Calculated properties

orthorhombic Nb2Cd3O8 [Cmce, No. 64] / DFT-HSE06 / volume of the conventional unit cell: 759.2 Å³ / number of atoms in the cell: 52 / volume per atom: 14.60 Å³
monoclinic Na3Cs2H5 [C2/m, No. 12] / DFT-r2SCAN / volume of the conventional unit cell: 411.7 Å³ / number of atoms in the cell: 20 / volume per atom: 20.58 Å³
cubic In4ZnCdO8 [F-43m, No. 216] / SevenNet-0 (machine-learned potential) / volume of the conventional unit cell: 778.4 Å³ / number of atoms in the cell: 56 / volume per atom: 13.90 Å³
tetragonal Ga3Rh [P42/mnm, No. 136] / r²SCANh / volume of the conventional unit cell: 273.6 Å³ / number of formula units Z: 4 / volume per atom: 17.10 Å³
monoclinic CaB2O4 [P21, No. 4] / DFT-r2SCAN / volume of the conventional unit cell (28 atoms): 251.2 Å³
tetragonal Pd12MnZr3 [P4/mmm, No. 123] / DFT-r2SCAN / volume of the conventional unit cell (Z = 1): 251.7 Å³
tetragonal Os4EuB4 [P42/n, No. 86] / DFT-r2SCAN / volume of the conventional unit cell (Z = 2): 229.0 Å³ / volume per atom: 12.72 Å³
orthorhombic LiGe2C4 [Amm2, No. 38] / PET-OMAD-S (machine-learned potential) (remark: doubtful: it relaxed to a cell whose proportions differ from the given one's by over 8%) / volume of the conventional unit cell: 162.2 Å³ / number of atoms in the cell: 14
Pd4Cu5Al [R-3m] / r²SCAN+rVV10 / volume of the conventional unit cell (hexagonal axes, Z = 3): 386.4 Å³ / volume per atom: 12.88 Å³
cubic CsO4Cl / rev-vdW-DF2 / volume of the conventional unit cell: 494.1 Å³ / number of atoms in the cell: 24
B2 MnPt [Pm-3m] / DFT-PBE (remark: not the ground state) / volume of the conventional unit cell: 30.86 Å³ / number of atoms in the cell: 2
trigonal PbGe12Si3 [P3m1, No. 156] / PET-OMAD-S (machine-learned potential) / volume of the conventional unit cell: 370.1 Å³ / number of atoms in the cell: 16 / volume per atom: 23.13 Å³
tetragonal PtPd2Nb [I4/mmm, No. 139] / DFT-r2SCAN / volume of the conventional unit cell: 123.3 Å³ / number of atoms in the cell: 8
zinc-blende BeSe [F-43m] / DFT-PBEsol / volume of the conventional unit cell (8 atoms): 134.5 Å³
orthorhombic GaIr2 [Cmc21, No. 36] / DFT-r2SCAN / volume of the conventional unit cell (12 atoms): 169.7 Å³ / volume per atom: 14.14 Å³
hexagonal Al2BeThYSi3 [P63mc, No. 186] / DFT-r2SCAN / volume of the conventional unit cell: 312.8 Å³ / number of formula units Z: 2 / volume per atom: 19.55 Å³
orthorhombic CrMn4Ta [Amm2, No. 38] / DFT-PBEsol / volume of the conventional unit cell (12 atoms): 142.9 Å³
dolomite-type CdMgC2O6 / PET-MAD-S 1.6 (machine-learned potential) / volume of the conventional unit cell (hexagonal axes, 30 atoms): 308.7 Å³ / volume per atom: 10.29 Å³
rock-salt PbSe [Fm-3m] / MS2 / volume of the conventional unit cell (8 atoms): 229.5 Å³ / volume per atom: 28.69 Å³
orthorhombic FeMn2Si [Pmmm, No. 47] / DFT-r2SCAN / volume of the conventional unit cell (4 atoms): 48.56 Å³ / volume per atom: 12.14 Å³
tetragonal Bi2Mg2NaCs [P4mm, No. 99] / DFT-r2SCAN / volume of the conventional unit cell: 218.4 Å³ / number of formula units Z: 1
hexagonal CrTiP [P-62m, No. 189] / DFT-r2SCAN / volume of the conventional unit cell (9 atoms): 113.7 Å³ / volume per atom: 12.63 Å³
tetragonal Nb2YKO6 [P4/mmm, No. 123] / DFT-r2SCAN / volume of the conventional unit cell: 128.1 Å³ / number of atoms in the cell: 10
CaRuSi [P4/nmm] / DFT-PBE / volume of the conventional unit cell (6 atoms): 121.6 Å³ / volume per atom: 20.27 Å³
monoclinic Hg3ZnMg4Se2Te6 [Cm, No. 8] / MACE-MPA-0 (machine-learned potential) / volume of the conventional unit cell: 1062 Å³ / number of formula units Z: 2 / volume per atom: 33.17 Å³
tetragonal SnAlPd2Sr [P4/nmm, No. 129] / DFT-r2SCAN / volume of the conventional unit cell (10 atoms): 217.2 Å³
tetragonal Fe3YCa2O8 [P4/mmm, No. 123] / DFT-r2SCAN / volume of the conventional unit cell (Z = 1): 170.7 Å³ / volume per atom: 12.19 Å³
Co2VAl [Fm-3m] / DFT-r2SCAN / volume of the conventional unit cell (16 atoms): 187.0 Å³
monoclinic Hf3PbC2Bi [P2/m, No. 10] / DFT-r2SCAN / volume of the conventional unit cell (14 atoms): 275.9 Å³
WReSe3Te [Imm2] / PBE+D3(BJ) / volume of the conventional unit cell (24 atoms): 506.6 Å³
Ca2Pt2Ga [C2/m] / DFT-r2SCAN / volume of the conventional unit cell: 211.2 Å³ / number of formula units Z: 2 / volume per atom: 21.12 Å³
orthorhombic Ba2SeI2 [Ibam, No. 72] / DFT-PBE / volume of the conventional unit cell: 976.1 Å³ / number of atoms in the cell: 20